DFT results

Compound & Space group & Case & Method & Remark & Result \\
\hline
BN & - & Ru migration by the interstitial mechanism, zinc-blende, charge +1, unpaired electrons: 1 & CCSD(T) embedded in RPA+ & this method missed its lab check & migration energy E_m for 3D transport 2.25 eV \\
Ag₃AuF₈ & C222 & - & HSE06 & - & maximum magnitude of the atomic-sphere moment μ(Ag) 0.43 μB; maximum magnitude of the atomic-sphere moment μ(F) 0.15 μB \\
Y4GeSb2As & P2/m & - & r2SCAN+rVV10 & - & Ge-site V_zz -2.24 ×10²¹ V/m²; η of the EFG at Ge 0.56; absolute value of the nuclear quadrupole coupling constant of germanium 10.6 MHz; highest ν_NQR(Ge) 1.72 MHz; As-site V_zz -0.59 ×10²¹ V/m²; η of the EFG at As 0.72 \\
sulvanite Cu₃VS₄ & P4̄3m & S interstitial & r2SCAN with HSE06 band edges & - & transition level ε(0/+1) measured from the VBM 0.35 eV; transition level ε(0/+1) measured down from the CBM 1.69 eV; transition level ε(-1/0) measured from the VBM 1.64 eV; transition level ε(-1/0) measured down from the CBM 0.40 eV \\
ZrCuSiAs-type LaZnAsO & - & - & HSE06 & - & enthalpy of formation -2.01 eV per atom \\
orthorhombic BeSiN₂(010)/cubic Ca₃BiN(110) heterostructure & - & - & r2SCAN+rVV10 with HSE06 band edges & - & valence band offset E_v(BeSiN₂) − E_v(Ca₃BiN) -3.53 eV; conduction band offset E_c(BeSiN₂) − E_c(Ca₃BiN) 2.26 eV \\
CuFeF4 & Pbcn & - & PBE+U & - & mean atomic volume 12.3 A^3/atom \\
KTl2VCl5 & Immm & - & r2SCAN+U+rVV10 & - & distance to the convex hull 46 meV atom⁻¹; mass density 4.36 g/cm3; ΔE_f with SOC -1.482 eV per atom \\
V₂CGe & P6₃/mmc & - & vdW-DF3-opt1 & - & DOS within ~0.4 eV of E_F 0.659 states/eV per atom \\
C₁₁H₈FeN₄O₇ & P1̄ & - & r2SCAN+rVV10 & - & mean atomic volume 11.2 A^3/atom \\
cubic NaBr(110)/trigonal SiO₂(101̄1) interface, lattice match 2 & - & - & r2SCAN+rVV10 & - & minimum interfacial distance 2.14 Å \\
α-Mg3Bi2 & P-3m1 & - & B3LYP & from a calculation that gave no moduli & elastic tensor component C11 64.0 GPa; elastic tensor component C12 32.0 GPa; elastic tensor component C13 16.2 GPa; elastic tensor component C33 70.6 GPa; elastic tensor component C44 5.3 GPa; elastic tensor component C66 16.0 GPa \\